Computed values

Ba2MgSO6 (space group Fm-3m); r2SCAN; volume of the conventional unit cell: 476.6 Å³; number of formula units Z: 4; volume per atom: 11.91 Å³